DFT results

Crystal & Space group & System & Functional & Remark & Result \\
\hline
Ca₆O₈Sn & No. 225 & Cl-on-O substitution (Cl_O), site 24e at 0.22 0 0 & r2SCAN with HSE06 band edges & further charges may be stable & (−/+) level relative to the valence band maximum 3.80 eV; (−/+) level's depth below the conduction band minimum 1.10 eV \\
LiO₂Rb₅Te & No. 123 & interstitial H (Hᵢ) & hybrid DFT (HSE06) & - & (0/+) level relative to the valence band maximum 1.85 eV; (0/+) level's depth below the conduction band minimum 0.10 eV; (−/0) level relative to the valence band maximum 1.92 eV; (−/0) level's depth below the conduction band minimum 0.03 eV \\
As₃Mg₂PSn₂ & No. 5 & vacant Mg site (Va_Mg) & hybrid DFT (HSE06) & further charges may be stable & (+/2+) level relative to the valence band maximum 0.37 eV; (+/2+) level's depth below the conduction band minimum 1.12 eV; (0/+) level relative to the valence band maximum 0.58 eV; (0/+) level's depth below the conduction band minimum 0.91 eV; (2−/0) level relative to the valence band maximum 0.73 eV; (2−/0) level's depth below the conduction band minimum 0.75 eV \\
β-dicalcium silicate & No. 14 & Ca interstitial (Caᵢ) & r2SCAN with HSE06 band edges & - & (0/2+) level relative to the valence band maximum 5.31 eV; (0/2+) level's depth below the conduction band minimum 1.33 eV \\
monoclinic AlNbO4 & C2/m & Tb on Nb's site & r2SCAN with HSE06 band edges & further charges may be stable; 4f levels left out & (−/0) level relative to the valence band maximum 2.27 eV; (−/0) level's depth below the conduction band minimum 2.40 eV; (2−/−) level relative to the valence band maximum 2.78 eV; (2−/−) level's depth below the conduction band minimum 1.89 eV \\
As₃Ga₅Se₃ & No. 25 & As interstitial (Asᵢ) & hybrid DFT (HSE06) & further charges may be stable & (0/+) level relative to the valence band maximum 0.95 eV; (0/+) level's depth below the conduction band minimum 0.52 eV \\
CuGaLa₂Se₅ & No. 36 & F-on-Se substitution (F_Se), site 4a at 0 0.31 0.34 & hybrid DFT (HSE06) & further charges may be stable & (−/+) level relative to the valence band maximum 1.37 eV; (−/+) level's depth below the conduction band minimum 0.04 eV \\
non-crystalline O-Hf (33.3 at.% Hf, balance O) & - & Ir-on-Hf substitution (Ir_Hf), mean over sites & DFT (r2SCAN) & the same calculation in HSE06 failed its lab check; a learned potential made the glass & (0/+) level relative to the valence band maximum 1.16 eV; (−/0) level relative to the valence band maximum 1.84 eV; (2−/−) level relative to the valence band maximum 2.93 eV; (3−/2−) level relative to the valence band maximum 2.84 eV; (3−/−) level relative to the valence band maximum 2.89 eV \\
non-crystalline O-In (40 at.% In, balance O) & - & Mo-on-In substitution (Mo_In), mean over sites & hybrid DFT (HSE06) & this method failed its lab check; a learned potential made the glass; often metastable & (+/2+) level relative to the valence band maximum 2.66 eV; (+/2+) level's depth below the conduction band minimum -0.55 eV \\
beta-silicon nitride & - & Ag-on-Si substitution (Ag_Si) & hybrid DFT (HSE06) & - & (3−/2−) level relative to the valence band maximum 3.26 eV; (3−/2−) level's depth below the conduction band minimum 2.51 eV \\
Ag₄Ge₂HgS₇ & No. 9 & Sr-on-Ag substitution (Sr_Ag), site 4a at 0 0.11 0 & r2SCAN with HSE06 band edges & - & (0/+) level relative to the valence band maximum 1.61 eV; (0/+) level's depth below the conduction band minimum 0.01 eV \\
SbAs3Se6 & P21/m & Se vacancy, site 2e at 0.98 0.25 0.63 & r2SCAN+rVV10 with HSE06 band edges & further charges may be stable & (0/2+) level relative to the valence band maximum 0.53 eV; (0/2+) level's depth below the conduction band minimum 0.41 eV \\